DFT results

beta-ferrous sulfate was studied in revPBE+D3 (remark: D3 may have made this false; in its own antiferromagnetic order), where its total magnetic moment equals 0.00 μB per formula unit.

tetragonal Cu4MnSe4 (space group I-42m, #121) was studied in r²SCAN+rVV10, where its magnetic moment equals 3.17 μB per formula unit.

Within GGA-PBE, hexagonal TiV2CN2 (space group P-6m2, #187) (remark: another spin order may be lower) is found to have a net moment of 1.34 μB/formula unit.

Within r²SCAN-L, hexagonal MnMoP2 (space group P63/mmc, #194) (remark: other calculations of this phase find no net moment) is found to have a magnetic moment of 2.12 μB/formula unit.